First-principles data

formula; symmetry; system; functional; remark; result
Ba5Ga5Sn; P-6m2; -; PBEsol with spin–orbit coupling; -; "ΔSC 0.077 meV; London magnetic penetration depth 98 nm; superconducting coherence length 860 nm; renormalized Sommerfeld coefficient γ0(1 + λep) 12 mJ/(K² mol of formula units); density of states at the Fermi level for both spins 0.31 per eV per atom; intraband plasma frequency Ωp 2.5 eV"
Zr8Pt2AgAu; I4/mmm; -1.6% biaxial strain in the (100) plane; DFT-PBEsol; without LO-TO splitting; highest Γ-point phonon frequency 236 cm^-1
Ba2Au2SnAs; P-6m2; -; DFT-r2SCAN; -; "bare intraband plasma frequency ħω_p 3.06 eV; minimum unscreened ħω_p over polarizations 0.47 eV; lowest plasmon excitation energy 10.61 eV; solar absorptance of an opaque sample 56 %; visible light transmission (VLT) through a 10 nm film 41 %; width of the hyperbolic region 0.35 eV"
Zr2AgGe2; P4/mbm; -; DFT-r2SCAN; -; "principal EFG component Vzz at the Ge site -9.88 ×10²¹ V/m²; EFG asymmetry parameter η at the Ge site 0.42; magnitude of e²qQ/h at the Ge site 46.8 MHz; Ge NQR frequency ν_NQR (highest line) 7.70 MHz"
MgZn2S3; P3m1; +1% biaxial strain in the (0001) plane, other dimensions held; DFT-PBEsol; -; lowest zone-center optical phonon frequency (negative if imaginary) 61.00 cm^-1
K2EuTa2O7; I4/mmm; -; DFT-r2SCAN; -; net spin moment 0.0 Bohr magnetons per atom
BaAu2VSe4; I222; -; r2SCAN+rVV10; -; calculated density 6.93 g/cc
BaMgTeSe; Pm; -; TASK; -; harmonic average of the effective mass of holes over crystal directions 0.488 mₑ
Ba2YScO5; Cmc21; -; DFT-r2SCAN; -; "modulus of elasticity in shear 38.8 GPa; Young modulus 99.0 GPa; ν 0.27; calculated density 5.45 g/cc; bulk modulus under hydrostatic loading 55.3 GPa; universal anisotropy index (5G_V/GR + KV/KR − 6) 2.5"
PdCu6Ga; P-6m2; -; DFT-r2SCAN; -; "perceptual lightness L* 87; a* coordinate in CIELAB color space -1; CIE 1976 b* coordinate 7; chroma (C*ab) 7"
Ca2LaCBi; P4/mmm; -; r2SCAN+rVV10; -; "calcium 3d density of states at the Fermi energy per eV per calcium atom 0.15; lanthanum 5d density of states at the Fermi energy per eV per lanthanum atom 0.34; lanthanum 4f density of states at the Fermi energy per eV per lanthanum atom 0.13; carbon 2p density of states at the Fermi energy per eV per carbon atom 0.65; bismuth 6s density of states at the Fermi energy per eV per bismuth atom 0.004; bismuth 6p density of states at the Fermi energy per eV per bismuth atom 0.035"
BiAsSe; Pnma; -; r2SCAN+rVV10; -; "root mean square displacement (RMSD) of Bi along the crystallographic a axis at 298 K 0.117 Å; root-mean-square displacement of bismuth atoms along b at 298 K 0.101 Å; root mean square atomic displacement (Bi, ∥ c, 298 K) 0.125 Å; root mean square displacement (RMSD) of As along the crystallographic a axis at 298 K 0.122 Å; root-mean-square displacement of arsenic atoms along b at 298 K 0.100 Å; root mean square atomic displacement (As, ∥ c, 298 K) 0.109 Å"
Na2MoF6; P42/mnm; -; DFT-HSE06; -; largest sphere-integrated Mo moment magnitude 1.10 μB
Ga3O3(PO4); R3m; F on O's site, site 9b at 0.21 0.79 0.77; r2SCAN with HSE06 band edges; -; photoluminescence linewidth at 300 K for recombination of a valence-band hole with the defect in charge state 0 0.85 eV
BaCO3; Imm2; -; B3PW91; -; calculated direct band gap 6.416 eV
TaV5Ir2; P-4m2; 193Ir Mössbauer spectrum; DFT-r2SCAN; -; Ir Mössbauer isomer shift with respect to iridium metal 2.20 mm/s
Rb2PtSe2; Immm; temperature: 300 K; r2SCAN+rVV10; -; "lattice component of thermal conductivity (κl) 2.7 W/m-K; isotopically pure κph 2.8 W/m-K; polycrystalline lattice thermal conductivity (100 nm grain size) 2.0 W/m-K; thermal diffusivity of the lattice 2.0 mm²/s; CV/V 1.40 MJ/(m³ K); heat-capacity-weighted anharmonic phonon linewidth as a percentage of frequency 1.8"
K2ZnPb; Cmcm; -; DFT-HSE06; -; calculated VBM–CBM gap 0.5 eV
TlAlGeO4; Pna21; -; DFT-HSE06; -; "calculated lowest direct bandgap 5.17 eV; calculated density 5.38 g/cc"
LiPd3Al; Cmcm; -; DFT-r2SCAN; -; "ε2 at 3 eV excluding the intraband (Drude) term 10; ε2 at 5 eV excluding the intraband (Drude) term 4.7"
CuAgAu4Zn2; R-3m; -; DFT-r2SCAN; -; "perceptual lightness L* 92; a* coordinate in CIELAB color space 2; CIE 1976 b* coordinate 26; chroma (C*ab) 27"
SrIn6Sn; Cmmm; -; DFT-r2SCAN; -; "Re(ε) at 633 nm -30; imaginary part of the relative permittivity at 633 nm 18"
Bi2SbS; R-3m; -; optB88-vdW; -; "DOS within ~0.2 eV of EF 0.572 states/eV per atom; ⟨vF⟩ 9.095 10⁵ m/s"
Cs6PoCl4; Cmcm; -; r2SCAN+rVV10; -; "Cs 5p PDOS per atom integrated over occupied states 6.0; Cs 5p-band center vs. VBM (occupied states) -9.01 eV; Po 6p PDOS per atom integrated over occupied states 5.3; Po 6p-band center vs. VBM (occupied states) -0.44 eV; Cl 3p PDOS per atom integrated over occupied states 5.8; Cl 3p-band center vs. VBM (occupied states) -3.41 eV"